Simulation summary

At the VASP (PBE) level, Si(111) with mixed H/I/OH termination (1/3 ML each) under −2% strain shows an energy change upon grafting of -0.406 eV per site, an ionisation potential I_p of 4.78 eV and a χ of 4.42 eV.
According to VASP (PBE), CN adsorbed on the Si-terminated 3C-SiC(111) surface at a strain of +2.5% has an energy change upon grafting of 0.351 eV per site, an ionisation potential I_p of 10.3 eV and a χ of 9.13 eV.
At the DFT code (LDA) level, +2% strained 3C-SiC(111) with a mixed 2:1 H/OH termination on its Si face shows an energy change upon grafting of -0.293 eV per site.
According to DFT (PBEsol), Br/CN/OH-terminated Si(111) (1:1:1) has an energy change upon grafting of -0.438 eV per site.